Calculated properties

formula & space group & case & method & result \\
\hline
Ti$_{6}$Ge$_{5}$ (titanium germanide) & Ibam & - & ab initio molecular dynamics (r2SCAN, at a learned potential's melting point) & melting enthalpy ΔH$_{m}$ from first-principles molecular dynamics 397 kJ/mol; volume change on melting 8.6 %; volume per atom of the crystalline phase at the predicted melting temperature (DFT-MD) 17.40 A^3/atom; density ρ in the molten state at the predicted melting temperature (ab initio MD) 5.20 g/cc; mean atomic D$_{liq}$ at the calculated T$_{m}$ (ab initio MD) 2.9 10⁻⁵ cm²/s; electronic DOS at E$_{F}$ of the melt from ab initio molecular dynamics at the calculated melting temperature 0.94 per eV and atom \\
MgAl$_{4}$Sb$_{5}$ (magnesium aluminum antimonide) & I$\bar{4}$ & temperature: melting, phases: both & ab initio molecular dynamics (r2SCAN, at a learned potential's melting point) & melting enthalpy ΔH$_{m}$ from first-principles molecular dynamics 313 kJ/mol; volume change on melting -3.9 %; density ρ in the molten state at the predicted melting temperature (ab initio MD) 4.14 g/cc; electronic DOS at E$_{F}$ of the melt from ab initio molecular dynamics at the calculated melting temperature 0.39 per eV and atom; volume per atom of the crystalline phase at the predicted melting temperature (DFT-MD) 30.97 A^3/atom \\